Q: What does r²SCAN+rVV10 with HSE06 band edges give for substitutional K on the Ba site (K_Ba) in Ag1 Ba1 Se3 Y1 [Cmcm] (at the allowed chemical potentials that minimize its formation energy)?
A: The E_form (EF at midgap) is -0.32 eV.

Q: What does r²SCAN+U+rVV10 give for Ca1 Co2 Mn4 O12 [P1]?
A: The magnetic moment is 0.63 Bohr magnetons per atom.